DFT results

At the r²SCAN level, NiCuAl₂ (Imm2) shows a volume of the unit cell of 101.4 Å³ and a number of atoms in the cell of 8.
According to PET-OMAD-S (machine-learned potential), SnWO₅ (Pmn2₁) has a volume of the unit cell (14 atoms) of 196.7 Å³.
According to PET-MAD-S 1.6 (machine-learned potential), Ta₂Mo₂CN (P3̄m1) has a volume of the unit cell (6 atoms) of 78.46 Å³.
At the r2SCAN+rVV10 level, WOI₂ (P1̄) shows a volume of the unit cell (Z = 12) of 1390 Å³.
At the LDA level, LaBiO₂Te (I4mm) shows a volume of the unit cell of 200.4 Å³ and a number of formula units Z of 2.
At the r2SCAN+D3(BJ) level, C₂H₄N₂Se₂ (P2₁/c) shows a volume of the unit cell (Z = 2) of 268.4 Å³ and a volume per atom of 13.42 Å³.
At the r²SCAN level, NbV (Cmmm) shows a volume of the unit cell (Z = 2) of 63.36 Å³.
At the PET-MAD-S 1.6 (machine-learned potential) level, TlLaIn2Cl6 (R3) shows a volume of the unit cell (hexagonal axes, 30 atoms) of 1033 Å³.
According to r²SCAN, Cu₂HgGeSeS₃ (Cm) has a volume of the unit cell of 330.7 Å³ and a number of formula units Z of 2.
At the LDA level, LaAsO₃ (R3m) shows a volume of the unit cell (hexagonal axes) of 283.2 Å³, a number of formula units Z of 3 and a volume per atom of 18.88 Å³.
At the HSE level, Ba2Mg2Sb3 (C2/m) shows a volume of the unit cell (Z = 4) of 959.8 Å³.
According to r²SCAN, TiFeCo₂ (P4/mmm) has a volume of the unit cell (Z = 2) of 99.12 Å³.
According to rVV10, Ga2TeS (P-3m1) has a volume of the unit cell of 215.4 Å³ and a number of atoms in the cell of 8.
At the PET-OMat-S (machine-learned potential) level, Tl₂AgIrCl₆ (P3̄m1) shows a volume of the unit cell (10 atoms) of 300.7 Å³.
According to LDA, AuZn₅ (P6̄2m) has a volume of the unit cell of 82.46 Å³, a number of formula units Z of 1 and a volume per atom of 13.74 Å³.
According to r²SCAN, La2RuRh3Sb4 (P-4m2) has a volume of the unit cell (10 atoms) of 216.7 Å³ and a volume per atom of 21.67 Å³.